- Sc4SbTe3 (space group P63/mmc, hexagonal): r2SCAN+rVV10 shear modulus 41 GPa, Young's modulus 103 GPa
- Pd7Sn (space group Fm-3m, cubic): r2SCAN shear modulus 43.6 GPa, Young's modulus 121 GPa, Poisson ratio 0.39, density 11.6 g/cm³, hydrostatic bulk modulus 176 GPa, universal anisotropy index 2.0
- C16H12NiO12 (space group P-1, triclinic): r2SCAN+rVV10 shear modulus 14.9 GPa, Young's modulus 38.6 GPa, Poisson ratio 0.30, density 2.08 g/cm³, hydrostatic bulk modulus 21.7 GPa, universal anisotropy index 17
- rhombohedral BiAlO3 (space group R3c): r2SCAN shear modulus 72 GPa, Young's modulus 183 GPa
- CuGe2P3 (space group Cc, monoclinic): r2SCAN+rVV10 shear modulus 59 GPa, Young's modulus 147 GPa
- C2ONSF (space group Pca21, orthorhombic): r2SCAN+rVV10 shear modulus 5 GPa, Young's modulus 14 GPa
- FeCo5Ga2 (space group R-3m, rhombohedral): r2SCAN shear modulus 97 GPa, Young's modulus 248 GPa
- Ca6Co3FeO12 (space group C2, monoclinic): r2SCAN+U shear modulus 78 GPa, Young's modulus 197 GPa
- TaCuGaAl (space group Pmmm, orthorhombic): r2SCAN shear modulus 93.3 GPa, Young's modulus 234 GPa, Poisson ratio 0.25, density 9.72 g/cm³, hydrostatic bulk modulus 159 GPa, universal anisotropy index 0.06
- NbNi2Te2 (space group Pnma, orthorhombic): r2SCAN+rVV10 shear modulus 27 GPa, Young's modulus 70 GPa
- (NH4)2CuCl4·2H2O (space group P42/mnm): r2SCAN+rVV10 shear modulus 12.2 GPa, Young's modulus 31.8 GPa, Poisson ratio 0.30, density 2.13 g/cm³, hydrostatic bulk modulus 26.1 GPa, universal anisotropy index 0.31; vs lab value: density 1.98 g/cm³ (tetragonal)
- InGeSiP (space group Pmc21, orthorhombic): r2SCAN+rVV10 shear modulus 46 GPa, Young's modulus 115 GPa